DFT results

DFT-r2SCAN predicts that tetragonal V5Rh4Ir (P4/mmm) has an interband ε2 (0.5 eV) of 37, an interband ε2 (0.75 eV) of 22, an interband ε2 (1 eV) of 21, an interband ε2 (1.25 eV) of 30, an interband ε2 (1.5 eV) of 39 and an interband ε2 (2 eV) of 43.

DFT-r2SCAN predicts that IrPt3Si4 (Pm) has an interband ε2 (0.5 eV) of 29, an interband ε2 (0.75 eV) of 8.2, an interband ε2 (1 eV) of 5.6, an interband ε2 (1.25 eV) of 6.4, an interband ε2 (1.5 eV) of 8.6 and an interband ε2 (2 eV) of 12.

DFT-r2SCAN gives Zr2Zn3Ga3 (Pmmm) an interband ε2 (3 eV) of 23 and an interband ε2 (5 eV) of 12.

DFT-r2SCAN gives cubic ErV2Al20 (Fd-3m) an interband ε2 (3 eV) of 21 and an interband ε2 (5 eV) of 7.6.